With r2SCAN+rVV10, we obtain for Cs4TlBr5 in I4 a mean Bader atomic volume of cesium of 40.5 Å³, a mean Bader atomic volume of thallium of 36.4 Å³ and a mean Bader atomic volume of bromine of 46.6 Å³.
With r²SCAN, we obtain for Al<sub>3</sub>PdTa<sub>2</sub> in P6<sub>3</sub>/mmc, hexagonal a mean Bader atomic volume of tantalum of 18.1 Å³, a mean Bader atomic volume of palladium of 25.0 Å³ and a mean Bader atomic volume of aluminum of 9.5 Å³.